We ran r2SCAN on PuNi3-type NdIr₃ and found that its unit-cell volume (hexagonal axes, 36 atoms) is 654.1 Å³ and its volume per atom is 18.17 Å³.
We ran r2SCAN+rVV10 on Cu₂HgSiTe₄ (#111) and found that its unit cell volume is 221.3 Å³ and its number of formula units Z is 1.
We ran r2SCAN+U on CoAlB2O6 (C2/c) and found that its conventional cell volume (40 atoms) is 298.4 Å³.
We ran PBEsol on NbRh2Cu (P4/mmm) and found that its unit cell volume is 55.25 Å³, its number of atoms in the cell is 4 and its volume per atom is 13.81 Å³.
We ran r2SCAN on Hf₂CuAs (#11) and found that its unit-cell volume (8 atoms) is 139.0 Å³.
When AuAg₇InBi (#6) is calculated with vdW-DF-C09, the volume of the conventional unit cell is 193.4 Å³ and the number of atoms in the cell is 10.
We ran PET-OMAD-S (machine-learned potential) on Ba₆MoW₃O₁₈ (#146) and found that its volume of the conventional unit cell (hexagonal axes, 84 atoms) is 1222 Å³ and its volume per atom is 14.55 Å³.
We ran r2SCAN on Hf₂NbTi₂C₅ (#160) and found that its volume of the conventional unit cell (hexagonal axes) is 340.1 Å³ and its number of formula units Z is 3.
We ran PBEsol on Na2Se (P63/mmc) and found that its cell volume V (Z = 2) is 139.0 Å³ and its volume per atom is 23.16 Å³.
We ran SevenNet-0 (machine-learned potential) on KCaTi₂O₆ (#123) and found that its volume of the unit cell (10 atoms) is 120.8 Å³ and its volume per atom is 12.08 Å³.
We ran r2SCAN on KBiCu2F8 (I422) and found that its unit cell volume is 340.1 Å³, its number of atoms in the cell is 24 and its volume per atom is 14.17 Å³.
When MnFeSe₂ (#164) is calculated with PBE, the unit cell volume (4 atoms) is 66.41 Å³ and the volume per atom is 16.60 Å³.
We ran r2SCAN on Ca₃Y (#221) and found that its unit cell volume (Z = 1) is 161.2 Å³ and its volume per atom is 40.30 Å³.
When La2NiSnS6 (C2/m) is calculated with r2SCAN+rVV10, the cell volume is 449.4 Å³ and the number of atoms in the cell is 20.
When Sc₃AgGa₂ (#123) is calculated with r2SCAN, the volume of the unit cell (6 atoms) is 114.6 Å³.
We ran r2SCAN+rVV10 on Sn₂ReS₃Se₃ (#8) and found that its cell volume V (18 atoms) is 404.4 Å³.
When CoAl (#62) is calculated with r2SCAN, the unit cell volume (8 atoms) is 95.19 Å³.
When hexagonal Rb₃As is calculated with PBE, the unit cell volume is 359.4 Å³, the number of atoms in the cell is 8 and the volume per atom is 44.92 Å³.
When Tl₄PaSe₄ (#12) is calculated with r2SCAN+rVV10, the volume of the conventional unit cell is 551.0 Å³, the number of atoms in the cell is 18 and the volume per atom is 30.61 Å³.
We ran PET-OMat-S (machine-learned potential) on epsilon-FeSi (P213) and found that its volume of the conventional unit cell is 87.91 Å³, its number of atoms in the cell is 8 and its volume per atom is 10.99 Å³.
When BaSr₃Sb₂O (#107) is calculated with LDA, the volume of the unit cell is 417.8 Å³ and the number of formula units Z is 2.
When Ti₄N (#64) is calculated with r2SCAN, the volume of the conventional unit cell (Z = 4) is 293.2 Å³.
We ran r2SCAN+rVV10 on Ra₂MgCl₆ (#225) and found that its unit cell volume is 934.9 Å³ and its number of formula units Z is 4.
When Li₃ScU₂Se₆ (#12) is calculated with r2SCAN, the unit-cell volume is 559.9 Å³, the number of formula units Z is 2 and the volume per atom is 23.33 Å³.